First-principles data

compound; space group; system; theory; remark; calculated electronic band gap [eV]
TmZnAl; P63/mmc; -; r2SCAN meta-GGA; -; 0.00
Cs2LaCeS4; P2/m; -; HSE06 hybrid DFT; -; 2.89
InWO4; P21/c; -; r2SCAN+U; -; 0.94
K2PI5; I4mm; -; r2SCAN meta-GGA; -; 2.01
Ba2IrPd3Sn4; P-4m2; -; r2SCAN meta-GGA; -; 0.00
calcite-type FeBO3; -; -; r2SCAN meta-GGA; -; 1.77
MnAsTe; P21/c; -; HSE06 hybrid DFT; -; 0.00
UIr2Ge2; I4/mmm; +3% biaxial strain in the (001) plane, other dimensions held; HSE06 hybrid DFT; not the ground state; 0.00